Calculations on tetragonal Fe-Rh-Al compound FeRhAl2 (P4/mmm) with RPA@PBEsol (remark: doubtful: it includes the strain energy of another functional's geometry) yield a formation energy of -0.7 eV per atom.

Calculations on a P interstitial in wurtzite boron phosphide (P6_3mc) (defect formation energy minimized over growth conditions) with r²SCAN with HSE06 band edges yield a formation energy with Fermi level in mid gap of 7.52 eV.

With r²SCAN+rVV10, we obtain for P6/mmm TiB2(0001) on Fm-3m Ir2P(111), fit 2 a work of separation of 5.15 J/m², a shortest distance across of 2.30 Å and a contact potential of -0.148 eV.

Calculations on a Zn vacancy defect in tetragonal magnesium cadmium zinc selenide MgCd2ZnSe4 (I-4) (defect formation energy minimized over growth conditions) with r²SCAN+rVV10 with HSE06 band edges (remark: further charges may be stable) yield a formation energy with Fermi level at valence band top (charge +2) of 1.62 eV, a formation energy with Fermi level at valence band top (charge 0) of 2.42 eV, a formation energy with Fermi level at valence band top (charge -1) of 2.91 eV and a formation energy with Fermi level at valence band top (charge -2) of 4.08 eV.

With r²SCAN+U+rVV10, we obtain for monoclinic rubidium plutonium titanium chloride RbPuTiCl6 (C2/c) a nearest neighbours (Ti–Cl) of 2.54 Å, a nearest neighbours (Pu–Cl) of 2.72 Å and a nearest neighbours (Rb–Cl) of 3.22 Å.

Calculations on rhombohedral sodium actinium sulfide NaAcS2 (R-3m) with r²SCAN yield a shear modulus of 22 GPa and a Young's modulus of 55 GPa.

Calculations on monoclinic Ti-Pt-Zn compound TiPt2Zn2 (C2/m) with r²SCAN+SOC (remark: doubtful: it includes the strain energy of another functional's geometry) yield a formation energy of -0.7 eV per atom.

With PBEsol, we obtain for Hg8Cd7PdO16 (C2/m) a formation energy of -0.7 eV per atom.

Calculations on tetragonal Ti2CO (I4_1/amd) with r²SCAN yield a width of hyperbolic range of 0.00 eV and a mean interband ε2 from 800 to 2500 nm of 20.

With HSE06, we obtain for orthorhombic aluminum tantalum niobium oxide Al2TaNbO8 (Imm2) a mean distance from Ta to its 6 nearest neighbours of 1.979 Å.

Calculations on CsCl-type cobalt monosilicide with r²SCAN (remark: metallic, and in good metals electrons carry most of the heat) yield a bulk over shear modulus of 2.34, a longitudinal sound speed of 7.03 km/s, a transverse sound speed of 3.67 km/s, a mean sound speed of 4.11 km/s, a Debye temperature of 558 K and a minimum lattice thermal conductivity of 1.7 W/(m K). In the lab, CoSi (P213) shows a Debye temperature of 510 K (calorimetric).

With r²SCAN+rVV10, we obtain for tetragonal La2O2Br (I4/mmm) (remark: the magnetic order is undecided) a largest atomic moment of 0.11 μB and a magnetisation of 0.11 T.

Calculations on Sn incorporated on the Bi sublattice in orthorhombic barium bismuth indium selenide Ba2BiInSe5 (Cmc2_1) with r²SCAN+rVV10 with HSE06 band edges yield a unpaired electrons (charge +1) of 0.00, a unpaired electrons (charge 0) of 1 and a unpaired electrons (charge -1) of 0.00.

With HSE06 with spin–orbit coupling, we obtain for p-type carriers in rhombohedral indium gallium oxide InGaO3 (R-3) a Seebeck coefficient at 900 K (doping 1e+18 per cm³) of 894 μV/K, a Seebeck coefficient at 900 K (doping 1e+19 per cm³) of 696 μV/K, a Seebeck coefficient at 900 K (doping 1e+20 per cm³) of 497 μV/K and a Seebeck coefficient at 900 K (doping 1e+21 per cm³) of 301 μV/K.

Calculations on trigonal W3S2Se4 (P3m1) with HSE06 yield a calculated band gap of 0.0 eV.

Calculations on orthorhombic Mg-Au-Al compound MgAuAl2 (Cmcm) with r²SCAN yield an electrons per atom (filled shells, Au 5d) of 9.6, a band centre from the Fermi level (filled shells, Au 5d) of -6.23 eV, an electrons per atom (filled shells, Al 3p) of 2.6 and a band centre from the Fermi level (filled shells, Al 3p) of -3.65 eV.

With r²SCAN, we obtain for cubic Mn-Rh compound MnRh (Pm-3m) a unscreened plasma energy of free electrons of 3.85 eV, a lowest plasmon of 9.01 eV, a plasmonic quality −ε1/ε2 at 633 nm of 0.09, a sunlight absorbed by an opaque piece of 38 %, a daylight through a 10 nm film of 19 % and a mean interband ε2 from 800 to 2500 nm of 44.

Calculations on the (1 1 0) face of olivine-type magnesium thioaluminate (AlS4-terminated, with Mg beneath, from the bulk band edges) with r²SCAN yield a surface electron affinity of 4.0 eV.

Calculations on orthorhombic Sc-Ir-Bi compound Sc5IrBi2 (Pnma) with r²SCAN yield a magnetic moment of 0.1 μB per atom.

With r²SCAN, we obtain for orthorhombic Mg-Ag-Ga compound Mg5AgGa2 (Pbam) a reflectance (450 nm) of 80 %, a reflectance (550 nm) of 81 %, a reflectance (633 nm) of 81 % and a reflectance (650 nm) of 80 %.

With r²SCAN+rVV10, we obtain for Cs2NbI4F2 (I4/mmm) a magnetic moment of 0.0 μB per atom.

Calculations on orthorhombic Mn-Pt-Cu compound Mn3Pt4Cu (Pmmm) with r²SCAN yield a states at the Fermi level per eV per atom of its element (Mn 3d) of 0.11, a states at the Fermi level per eV per atom of its element (Pt 5d) of 0.20 and a states at the Fermi level per eV per atom of its element (Cu 3d) of 0.12.

Calculations on a neutral Cu vacancy defect in rhombohedral cesium copper tin fluoride Cs2Cu3SnF12 (R-3m) (36-atom supercell, referenced to the pure elements) with rMS-RPBEl (remark: not the ground state; doubtful: it includes the strain energy of another functional's geometry) yield a formation energy of 3.4 eV.

Calculations on monoclinic silver uranium sulfide Ag3US4 (P2/c) with r²SCAN yield a magnetic moment of 0.0 μB per atom.